First-principles data

Formula & Space group & Method & Resistivity at 300 K [μΩ cm] \\
\hline
Y$_5$Al$_3$C$_4$ & P4/mbm, no. 127 & r2SCAN meta-GGA & 95 \\
Sc$_3$SnB & Pm$\bar{3}$m, no. 221 & PBEsol with spin–orbit coupling & 59 \\
La2ZrPd9 & P4/mmm & r2SCAN meta-GGA & 10 \\
CaScTaIr$_2$ & I$\bar{4}$m2, no. 119 & DFT (PBEsol) & 56 \\
Sr$_5$Rh$_{14}$B$_{10}$ & Fmmm, no. 69 & DFT (PBEsol) & 23 \\
BaPt$_2$Ga$_4$ & Immm, no. 71 & r2SCAN meta-GGA & 17 \\
Mo$_2$RuNi & Pmm2, no. 25 & r2SCAN meta-GGA & 39 \\
ZnPtPd$_2$ & P4/mmm, no. 123 & r2SCAN meta-GGA & 14 \\
testibiopalladite (PdSbTe) & - & PBEsol with spin–orbit coupling & 30 \\
LiCaNi2Ge2 & Pmn21 & r2SCAN meta-GGA & 25 \\
Mg$_2$Pt & I4/mcm, no. 140 & PBEsol with spin–orbit coupling & 9 \\
Sn$_5$C & P3m1, no. 156 & DFT (PBEsol) & 121 \\
Au$_4$Al$_3$ & I4/mmm, no. 139 & r2SCAN meta-GGA & 18 \\
ScNiGa2 & Cmcm & r2SCAN meta-GGA & 20 \\